With HSE06 hybrid DFT, we obtain for Ga2In6O8Pt in Fm-3m a unit cell volume (68 atoms) of 1006 Å³ and a volume per atom of 14.79 Å³.

Calculations on Zn2Sn2SbP3 in R3m with r2SCAN meta-GGA yield a unit cell volume (hexagonal axes) of 593.0 Å³, a number of formula units Z of 3 and a volume per atom of 24.71 Å³.

With rigid-ion Morse (force field), we obtain for Mg4SnSiO8 in P3m1 a unit cell volume of 163.2 Å³, a number of formula units Z of 1 and a volume per atom of 11.66 Å³.

Calculations on Al3BN2Sb2 in P3m1 with MACE-MPA-0 (machine-learned potential) yield a unit cell volume of 133.2 Å³ and a number of atoms in the cell of 8.

With r2SCAN meta-GGA, we obtain for Al3BZr5 in P63/mcm a unit cell volume (18 atoms) of 340.6 Å³.

With DFT (PBEsol), we obtain for PtNi2Ge4 in R-3m a unit cell volume (hexagonal axes, 21 atoms) of 317.9 Å³ and a volume per atom of 15.14 Å³.

Calculations on MoAg in Pm-3m with r2SCAN meta-GGA yield a unit cell volume (2 atoms) of 32.84 Å³ and a volume per atom of 16.42 Å³.

With r2SCAN meta-GGA, we obtain for CeOsSi3 in I4mm a unit cell volume (Z = 2) of 175.6 Å³ and a volume per atom of 17.56 Å³.